Computed values

SrTi(BO₃)₂ (space group R-3) | r2SCAN, harmonic, at constant volume | C_V(298 K) from r2SCAN harmonic phonons: 159 J/(mol K)
LiPd (space group P-6m2) | r2SCAN, harmonic, at constant volume | C_V(298 K) from r2SCAN harmonic phonons: 44.0 J/(mol K)
marcasite-type OsSb₂, element: Sb | r2SCAN+rVV10, harmonic, at constant volume | C_V(298 K) from r2SCAN harmonic phonons: 71.1 J/(mol K)
WB (space group Cmcm) | r2SCAN, harmonic, at constant volume | C_V(298 K) from r2SCAN harmonic phonons: 37.6 J/(mol K); vs measured: WB (I41/amd): heat capacity = 33.52 J/(mol K) (298.16 K)
Ti₃W₂Re₃ (space group Immm) | r2SCAN, harmonic, at constant volume | C_V(298 K) from r2SCAN harmonic phonons: 183.2 J/(mol K)
FeCo2Pd3 (space group P4/mmm) | r2SCAN, harmonic, at constant volume | C_V(298 K) from r2SCAN harmonic phonons: 140.4 J/(mol K)
B2 BaTe | r2SCAN+rVV10, harmonic, at constant volume | C_V(298 K) from r2SCAN harmonic phonons: 49.4 J/(mol K)
Zr₂Be₂Tl (space group Cmmm) | r2SCAN, harmonic, at constant volume | C_V(298 K) from r2SCAN harmonic phonons: 104.0 J/(mol K)
Ag₁₆BiGa₈Al₇Te₃₂ (space group I-4) | r2SCAN+rVV10, harmonic, at constant volume | C_V(298 K) from r2SCAN harmonic phonons: 1530 J/(mol K)
stannite-type CuZn₂InS₄ | r2SCAN, harmonic, at constant volume | C_V(298 K) from r2SCAN harmonic phonons: 181.6 J/(mol K)
MgCo₂Be₈Si (space group P-4m2) | r2SCAN, harmonic, at constant volume | C_V(298 K) from r2SCAN harmonic phonons: 200 J/(mol K)
Li₃TeF (space group Pm-3m) | r2SCAN, harmonic, at constant volume | C_V(298 K) from r2SCAN harmonic phonons: 112.5 J/(mol K)
Pt₃Te₈ (space group R-3) | r2SCAN+rVV10, harmonic, at constant volume | C_V(298 K) from r2SCAN harmonic phonons: 268 J/(mol K)
RaSmCdPSe₂ (space group Cmcm) | r2SCAN+rVV10, harmonic, at constant volume | C_V(298 K) from r2SCAN harmonic phonons: 143.4 J/(mol K)
Mo₂Si (space group I4/mcm) | r2SCAN, harmonic, at constant volume | C_V(298 K) from r2SCAN harmonic phonons: 65.4 J/(mol K)
orthorhombic AgInS₂ | r2SCAN, harmonic, at constant volume | C_V(298 K) from r2SCAN harmonic phonons: 92.4 J/(mol K)
YIr3B (space group Pm-3m) | r2SCAN, harmonic, at constant volume | C_V(298 K) from r2SCAN harmonic phonons: 108.5 J/(mol K)
Mg₁₈Hg₁₇SnS₃₆ (space group C2) | r2SCAN, harmonic, at constant volume | C_V(298 K) from r2SCAN harmonic phonons: 1634 J/(mol K)
Sc2GeTe (space group R-3m), element: Ge | r2SCAN+rVV10, harmonic, at constant volume | C_V(298 K) from r2SCAN harmonic phonons: 94.0 J/(mol K)
NbSiB (space group Cmcm) | r2SCAN, harmonic, at constant volume | C_V(298 K) from r2SCAN harmonic phonons: 57.0 J/(mol K)
VO2(B) (VO2) (space group C2/m) | r2SCAN, harmonic, at constant volume | C_V(298 K) from r2SCAN harmonic phonons: 56.4 J/(mol K); vs measured: V2O4 (P21/c): heat capacity = 115.4 J/(mol K) (298.15 K)
Ru9Be3O4 (space group P3m1) | r2SCAN, harmonic, at constant volume | C_V(298 K) from r2SCAN harmonic phonons: 301 J/(mol K)
Ca₂Zn₇Ga (space group P-4m2) | r2SCAN, harmonic, at constant volume | C_V(298 K) from r2SCAN harmonic phonons: 240 J/(mol K)
Tl2SeS (space group Fmmm) | r2SCAN+rVV10, harmonic, at constant volume | C_V(298 K) from r2SCAN harmonic phonons: 96.4 J/(mol K)